Crystal, Symmetry, Theory, Mean imaginary dielectric constant ε₂ due to interband transitions at wavelengths of 800 to 2500 nm
MgNiPtTi, F-43m, r2SCAN, 62
Ir3Zr7, P6_3mc, r2SCAN, 54
LuNbOs2, P4/mmm, r2SCAN, 18
IrPdTi4, P4/mmm, r2SCAN, 41
CuNi3, P-6m2, r2SCAN, 55
EuAuP, P63/mmc, r2SCAN, 15
CoCr3V4, Pmmm, r2SCAN, 41
YNiIr2B, P4/mmm, r2SCAN, 26
FePRu, P4/nmm, r2SCAN, 35
C2NbTi2, C2/c, r2SCAN, 24
Pd5Zr, Cmmm, r2SCAN, 33
MoRu5, Cm, r2SCAN, 59